DFT results

DFT (PBEsol) run on AlAu (P2₁/m, No. 11) finished: top of the filled d band = -3.89 eV